First-principles data

triclinic Li3Fe(BO3)2 (P-1) was studied in HSE06, where its maximum absolute site-projected moment within Fe spheres equals 3.83 μ_B and its maximum absolute site-projected moment within O spheres equals 0.12 μ_B.

orthorhombic KTiON (Pca21) was studied in r²SCAN, where its density equals 2.97 g/cc and its atomization energy per atom equals 5.29 eV per atom.

Within r2SCAN+rVV10 shifted to the HSE06 gap, monoclinic Cs3Ce2DyS6 (C2/m) is found to have a zero-frequency electronic refractive index of 2.02, an optical dielectric constant of 4.07, a n at 589 nm of 2.07, a long-wavelength birefringence of 0.062, a Δn at 589 nm of 0.073 and a νd of 23.

Within r2SCAN+rVV10, tetragonal Fr4VS4 (P42/nmc) is found to have an average volume per atom of 37.5 Å^3/atom.

triclinic NaLa2TaS4O2 (P1) was studied in r²SCAN, where its softest optical mode frequency at q = 0 (negative if unstable) equals 65.24 cm^-1, its orientationally averaged electronic relative permittivity εr,∞ equals 5.813 and its polarization-averaged long-wavelength refractive index equals 2.411.

CaMg2N2 (P-3m1) was studied in r2SCAN shifted to the HSE06 gap, where its zero-frequency electronic refractive index equals 2.20, its optical dielectric constant equals 4.85, its n at 589 nm equals 2.31, its long-wavelength birefringence equals 0.085, its Δn at 589 nm equals 0.098 and its νd equals 15.

Within HSE06, orthorhombic InAlS2 (Pnma) is found to have a calculated band gap of 1.36 eV.

Within r2SCAN+rVV10, orthorhombic C6H4Cl2N2Ni (Pnma) (remark: has imaginary modes) is found to have a frequency of the highest phonon mode of 3219 cm^-1.

Within r²SCAN, rhombohedral Hf8Zr3 (R-3m) is found to have a ρλ product along the least favorable axis of 9.63 ×10⁻¹⁶ Ω m².

the K2NiF4-type Ba2ZrS4 (001) surface (terminated by S over Ba, from the bulk band edges) was studied in r2SCAN+rVV10, where its surface ionisation energy equals 4.66 eV.

distorted-rutile NbO2 (I41/a) was studied in Boltzmann equation in r2SCAN, where its r2SCAN BTE coherent share of κ_lat at 300 K equals 18.31 % and its mean relative phonon linewidth at 300 K (r2SCAN) equals 2.4 %.

Within PBEsol, Cs3KAu2P2 (Pm) is found to have a hole effective mass mh* harmonically averaged over directions of 1.382 m_e, a GH of 7.03 GPa, a VRH-averaged elastic modulus E of 18.89 GPa, a Poisson's ratio (Voigt–Reuss–Hill average) of 0.343 and a longitudinal sound speed in the polycrystalline material of 2.255 km s⁻¹.

Within r²SCAN, Cs2WBr6 (I4/mmm) is found to have an ε at σ_max in tension of 5 % and a theoretical tensile strength σ_max in the cubic [001] direction of 0.682 GPa.

triclinic C16H8Br2F4N2 (P-1) was studied in r2SCAN with spin–orbit coupling, where its valence-band spin splitting equals 0.00 meV, its valence-band linear Rashba/Dresselhaus spin-splitting coefficient equals 0.00 eV Å, its spin splitting of the conduction band equals 0.00 meV and its spin-splitting strength α in the conduction band equals 0.00 eV Å.

Mn2NiPd8 (C2/m) was studied in r2SCAN with spin–orbit coupling, where its magneto-crystalline anisotropy energy density K_MCA equals 0.14 MJ/m³, its magnetocrystalline anisotropy energy equals 0.048 meV per magnetic atom and its magnetic polarization J (spin only) equals 0.13 T.

orthorhombic NbMo2Si6 (C222) was studied in r²SCAN, where its mean Bader charge on niobium atoms equals 0.84 e, its mean Bader charge on molybdenum atoms equals 0.24 e and its mean Bader charge on silicon atoms equals -0.22 e.